LiC(112) (Immm) deposited on InP(110) (F4̄3m) was studied in r2SCAN+rVV10 with HSE06 band edges, where its VBO (LiC relative to InP) equals -2.74 eV and its CBO (LiC relative to InP) equals 0.521 eV.

Within hybrid DFT (HSE06), In₂USnBr₈ (indium uranium tin bromide) (P1̄, #2) is found to have a max abs(m) in U atomic spheres of 1.94 Bohr magnetons.

YNi2Ga (P63/mmc) (-4.5% biaxial strain in the (0001) plane) was studied in PET-OMat-S (machine-learned potential), where its volume per atom equals 15.7 A^3/atom.

The 119Sn Mössbauer parameters of Ag-In-Sn compound AgInSn (P1, #1) was studied in DFT (r2SCAN), where its ⟨δ⟩ relative to CaSnO₃ or SnO₂ equals 2.59 mm/s.

Within hybrid DFT (HSE06), HfZrS₂Te₂ (P3̄m1, #164) (+0.5% biaxial strain in the (0001) plane) is found to have a calculated bandgap energy of 0.00 eV.

CsKCaBr₄ (cesium potassium calcium bromide) (I4mm, #107) was studied in r2SCAN+rVV10, where its density-of-states mass of conduction electrons equals 0.40 m_0, its conduction-band effective DOS at 300 K equals 6.3e+18 per cm³, its spacing of the two lowest CBs equals 0.26 eV, its hole mass equals 4.0 m_0, its m_h* (DOS) equals 5.6 m_0 and its hole effective density of states (Nv) at 300 K equals 3.3e+20 per cm³.

CuCoF₄ (copper cobalt fluoride) (Cmmm, #65) was studied in r2SCAN+U, where its m_h* along c equals 1.9 m_0 and its hole effective mass along [100] equals 5.2 m_0.

the Sc-Hf-Zr compound Sc₉Hf₂Zr (P4/mmm, #123) was studied in DFT (r2SCAN), where its DOS at the Fermi level (SOC included) equals 1.07 per eV per atom and its atomization energy per atom with SOC equals 4.37 eV atom⁻¹.

InSbS₃(001) (Pnma) deposited on BaGeO₃(001) (P2₁2₁2₁) was studied in r2SCAN+rVV10 with HSE06 band edges, where its VBO (InSbS₃ relative to BaGeO₃) equals 1.46 eV and its CBO (InSbS₃ relative to BaGeO₃) equals -1.90 eV.

Within r2SCAN+rVV10, amorphous Si78H12O10 at 2.380 g/cm³ (remark: a learned potential made the glass) is found to have a P of 3.6 GPa.

Within DFT (r2SCAN), the Mg-In compound MgIn₃ (P4/mmm, #123) is found to have a L* (CIELAB colour) of 96, a CIELAB a* of 0.00, a CIE 1976 b* coordinate of 0.00 and a chroma C* of 0.00.

Within r2SCAN+rVV10, Sr₂ZnSbP (Cmc2₁, #36) is found to have a spontaneous polarization of 33.6 μC cm⁻², a ferroelectric switching barrier (upper bound) of 82.8 meV per atom, an upper bound on the polar well depth of 52.6 meV per atom, an upper bound on the ideal switching field of 42.8 MV/cm and a total-energy difference E(nonpolar reference) − E(polar) of 52.6 meV per atom.